Calculated properties

* Ca2Pd3Sb2 (calcium palladium antimonide) (C2/m, #12): DFT-r2SCAN energy above the hull (EAH) 91 meV atom⁻¹, E_coh 3.90 eV/atom, density of states at the Fermi energy 0.41 per eV per atom, unenhanced Sommerfeld coefficient γ 6.79 mJ/(mol K²), crystal density 7.01 g/cm3, energy of formation including the spin-orbit interaction -0.816 eV/atom
* Ta2WBe2 intermetallic (P4/mbm, #127): DFT-r2SCAN energy above the hull (EAH) 0.0 meV atom⁻¹, E_coh 6.57 eV/atom, density of states at the Fermi energy 0.40 per eV per atom, unenhanced Sommerfeld coefficient γ 4.70 mJ/(mol K²), crystal density 13.91 g/cm3, energy of formation including the spin-orbit interaction -0.271 eV/atom
* Sc4Pd5Zn intermetallic (P4/mmm, #123): DFT-r2SCAN energy above the hull (EAH) 15 meV atom⁻¹, E_coh 4.66 eV/atom, density of states at the Fermi energy 0.51 per eV per atom, unenhanced Sommerfeld coefficient γ 11.9 mJ/(mol K²), crystal density 7.56 g/cm3
* LaRuAl5 intermetallic (P4/mmm, #123): DFT-r2SCAN energy above the hull (EAH) 133 meV atom⁻¹, E_coh 4.50 eV/atom, density of states at the Fermi energy 0.33 per eV per atom, unenhanced Sommerfeld coefficient γ 5.46 mJ/(mol K²), crystal density 4.56 g/cm3
* PdPt6Zn5 (Immm): DFT-r2SCAN energy above the hull (EAH) 0.0 meV atom⁻¹, E_coh 4.34 eV/atom, density of states at the Fermi energy 0.33 per eV per atom, unenhanced Sommerfeld coefficient γ 9.4 mJ/(mol K²), crystal density 15.48 g/cm3, energy of formation including the spin-orbit interaction -0.518 eV/atom
* Cr19S30 (chromium sulfide) (P-1, #2): DFT-r2SCAN energy above the hull (EAH) 31 meV atom⁻¹, E_coh 4.14 eV/atom, density of states at the Fermi energy 0.28 per eV per atom, unenhanced Sommerfeld coefficient γ 32.3 mJ/(mol K²), crystal density 3.73 g/cm3
* MoFeB (Pnma): DFT-r2SCAN energy above the hull (EAH) 44 meV atom⁻¹, E_coh 5.83 eV/atom, density of states at the Fermi energy 0.50 per eV per atom, unenhanced Sommerfeld coefficient γ 3.51 mJ/(mol K²), crystal density 8.57 g/cm3
* In4Sb3As (P-43m): r2SCAN+rVV10 energy above the hull (EAH) 15 meV atom⁻¹, E_coh 2.98 eV/atom, density of states at the Fermi energy 0.002 per eV per atom, unenhanced Sommerfeld coefficient γ 0.032 mJ/(mol K²), crystal density 5.66 g/cm3, energy of formation including the spin-orbit interaction -0.228 eV/atom